Simulation summary

Task: estimate the DFT-PBEsol result for Sn2Pb5Si (tin lead silicide) in Pmm2.
Answer: density of electronic states g(E) within roughly 0.2 eV on either side of the Fermi level 0.228 states/eV per atom

Task: estimate the r2SCAN+rVV10 result for C9H10N4O2S in P-1.
Answer: E_above_hull 201 meV atom⁻¹, crystal binding energy relative to isolated atoms 4.84 eV atom⁻¹ and density 1.61 g/cm^3

Task: estimate the DFT-r2SCAN result for Sc2Cr4Co3C3 (scandium chromium cobalt carbide) in C2/c.
Answer: mean Bader effective charge QB of Sc 1.63 e, mean Bader effective charge QB of Cr 0.90 e, mean Bader effective charge QB of Co -0.70 e and mean Bader effective charge QB of C -1.59 e

Q: What does DFT-r2SCAN give for Ba2Pt6GeSi in C2/m?
A: The minimum Pt–Si interatomic distance is 2.42 Å, the minimum Pt–Ge interatomic distance is 2.53 Å and the minimum Ba–Pt interatomic distance is 3.16 Å.

Task: estimate the DFT-r2SCAN result for intermetallic Mn3FeNi4 in I4/mmm.
Answer: magnetization M 2.26 μB/atom

Task: estimate the DFT-r2SCAN result for C1b MnRhSb.
Answer: d ln μ/d ln V of the magnetic moment μ 0.47 and B 121 GPa

Task: estimate the DFT-r2SCAN result for intermetallic Ca4IrGa12 in Im-3m.
Answer: density 6.07 g/cm^3, crystal binding energy relative to isolated atoms 3.35 eV atom⁻¹ and density of states at the Fermi level 0.496 per eV per atom

Task: estimate the DFT-r2SCAN result for Ca2MgSe3 in Cc.
Answer: theoretical Eg 3.50 eV

Q: What does DFT-r2SCAN give for Sr4GaP (strontium gallium phosphide) in Cmmm?
A: The principal EFG component Vzz at the Ga site is 4.45 ×10²¹ V/m², the EFG asymmetry parameter η at the Ga site is 0.23, the Ga NQCC (absolute value) is 18.4 MHz and the position of the highest-frequency peak in the gallium NQR spectrum is 9.27 MHz.

Task: estimate the DFT-HSE06 result for 2H-S2W in P6_3/mmc (carriers: holes).
Answer: hole mass mh along the lowest-mass direction with the HSE06 hybrid functional 0.59 m₀, mh* in the heaviest direction (HSE06) 0.71 m₀, assured hole density-of-states effective mass (HSE06) 0.62 m₀, valence-band Nv*K* at the HSE06 level 1.0, assured HSE06 complexity factor for holes 1.0 and HSE06 minimum direct VB1–VB2 splitting near the VBM 0.68 eV

Task: estimate the B3LYP result for ordered K0.5Na0.5CdBi in P4mm.
Answer: theoretical Eg 0.29 eV

Task: estimate the DFT-r2SCAN result for Zr4Co4Ge7 in I4/mmm.
Answer: C11 320 GPa, C12 101 GPa, C13 73.4 GPa, C44 87.5 GPa and C66 114 GPa

Task: estimate the r2SCAN+rVV10 result for K2LiInAs2 (potassium lithium indium arsenide) in Cmce (remark: without LO-TO splitting).
Answer: highest Γ-point phonon frequency 326 cm^-1

Task: estimate the DFT-r2SCAN result for intermetallic Ca2Pt3Ag in R-3m (on the lattice of Ca2Pt3Cu).
Answer: theoretical Eg 0.00 eV

Task: estimate the DFT-HSE06 result for Ru8Si (ruthenium silicide) in I4/mmm (+1.2% uniaxial strain along [110]).
Answer: V/N 13.3 Å^3/atom

Task: estimate the r2SCAN+rVV10 result for C16H16BFeP in P-1.
Answer: electron band mass 17.00 m₀

Task: estimate the Stillinger-Weber (force field) result for ordered Cd0.6Hg0.4Se0.4Te0.6 in R3m.
Answer: compression modulus 46 GPa

Task: estimate the r2SCAN+U shifted to the HSE06 gap result for MnNaO8S2 in C2/m.
Answer: refractive index at 589 nm for light polarized at 23° to b 1.72, refractive index (589 nm, 27° from c) 1.73 and principal refractive index at 589 nm (21° from a) 1.89

Task: estimate the r2SCAN+SOC result for In2S2Se2Zn in P1.
Answer: conductivity-to-relaxation-time ratio (undoped, most conductive direction, 900 K) 0.00020 ×10¹⁸ per Ω m s, undoped electrical conductivity over relaxation time along the second principal axis at 900 K 0.00016 ×10¹⁸ per Ω m s and undoped electrical conductivity normalised by relaxation time τ (third principal axis, 900 K) 0.00013 ×10¹⁸ per Ω m s

Q: What does DFT-r2SCAN give for CdBeO2 in I-42d (at 600 K)?
A: The phonon thermal conductivity is 4.3 W/m-K, the lattice thermal conductivity without isotope scattering is 4.4 W/m-K, the lattice thermal conductivity including grain-boundary scattering (100 nm grains) is 3.2 W/m-K, the lattice thermal diffusivity αL is 1.2 mm²/s, the CV per unit volume is 3.60 MJ/(m³ K) and the heat-capacity-weighted anharmonic linewidth (% of frequency) is 4.0.

Q: What does r2SCAN+rVV10 give for ClOPaSe in R3m?
A: The principal EFG component Vzz at the Pa site is 62.4 ×10²¹ V/m², the EFG asymmetry parameter η at the Pa site is 0.00, the principal EFG component Vzz at the O site is -2.89 ×10²¹ V/m², the EFG asymmetry parameter η at the O site is 0.00, the O NQCC (absolute value) is 1.79 MHz and the position of the highest-frequency peak in the oxygen NQR spectrum is 0.536 MHz.

Task: estimate the DFT-r2SCAN result for intermetallic ZrTa2Fe3 in P4/mmm.
Answer: d ln μ/d ln V of the magnetic moment μ 2.10 and B 180 GPa

Q: What does optPBE-vdW give for CdHg2ZnS4 in P3m1?
A: The compression modulus is 53 GPa.

Q: What does DFT-r2SCAN give for KNa2BO3 in Pmmn?
A: The static relative permittivity is 6.4.